Calculated properties

* triclinic Ga₂Ge₃N₄ (space group P1, no. 1): r²SCAN volume of the unit cell (Z = 8) 997.2 Å³
* Ag6CdGa (space group P4/mmm): HISS unit cell volume 142.2 Å³, number of formula units Z 1, volume per atom 17.77 Å³
* rhombohedral VHg (space group R3̄m, no. 166): AM05 (remark: not the ground state) unit cell volume (hexagonal axes, 6 atoms) 100.9 Å³
* tetragonal Tl₆SeI₄ (thallium selenide iodide) (space group P4/mnc, no. 128): vdW-DF2 cell volume 966.7 Å³, number of formula units Z 2
* monoclinic PdGeSe₄ (space group P2/m, no. 10): r2SCAN+D3(BJ) unit cell volume 134.3 Å³, number of formula units Z 1
* orthorhombic Ba₂Y₂AgAuTe₆ (space group Amm2, no. 38): r²SCAN cell volume (24 atoms) 781.4 Å³
* MgTiZnGa (space group Pmmm): HSE06 unit cell volume (4 atoms) 64.62 Å³
* cubic Ti₇InN₂ (space group Fm3̄m, no. 225): r²SCAN unit cell volume 581.0 Å³, number of formula units Z 4
* tetragonal ZnSnN₂ (zinc tin nitride) (space group P4̄m2, no. 115): r2SCAN+rVV10 volume of the unit cell 53.32 Å³, number of formula units Z 1
* monoclinic SnPbSeTe (space group Pm, no. 6): PBEsol cell volume 121.4 Å³, number of atoms in the cell 4
* orthorhombic GdNi (space group Cmcm, no. 63): HSE06 volume of the conventional unit cell 164.7 Å³, number of formula units Z 4, volume per atom 20.59 Å³
* LiAc2SbO6 (space group C2/m): r²SCAN cell volume V 264.8 Å³, number of atoms in the cell 20
* cubic U₄RhGa₁₂ (space group Im3̄m, no. 229): r²SCAN unit cell volume (Z = 2) 634.8 Å³
* tetragonal CuZn₂GaTe₄ (space group I4̄, no. 82): r²SCAN unit-cell volume (16 atoms) 447.0 Å³
* orthorhombic HfZrAg (space group Immm, no. 71): r²SCAN volume of the conventional unit cell (24 atoms) 499.9 Å³
* orthorhombic BaSrZn₂ (space group Pmc2₁, no. 26): r²SCAN conventional cell volume 267.0 Å³, number of formula units Z 2